First-principles data

## rhombohedral calcium titanium tin oxide (Ca4TiSn3O12) (space group R-3, No. 148)
r²SCAN results
magnetic moment: 0.00 μB/formula unit

## orthorhombic La2PdCu intermetallic (space group Amm2, No. 38)
r²SCAN results
net moment: 0.00 μB/formula unit

## hexagonal VAuAl intermetallic (space group P6_3/mmc, No. 194)
r²SCAN results
remark: not the ground state
net magnetic moment: 2.63 μB per formula unit

## orthorhombic calcium molybdenum chloride (Ca2MoCl6) (space group Imma, No. 74)
r2SCAN+U results
total spin moment per formula unit: 0.00 μB

## rhombohedral cesium lithium scandium iodide (Cs2LiScI6) (space group R-3m, No. 166)
r2SCAN+rVV10 results
magnetic moment per formula unit: 0.00 μB

## trigonal MoReS2Se2 (space group P3m1, No. 156)
PBE+D3(BJ) results
net magnetic moment: 0.29 μB/formula unit

## C15 Fe2Zr
SCAN results
magnetic moment: 3.34 μB/formula unit

## monoclinic platinum tungsten chloride (PtWCl6) (space group C2/m, No. 12)
HSE06+D3 results
total spin moment: 0.00 μB per formula unit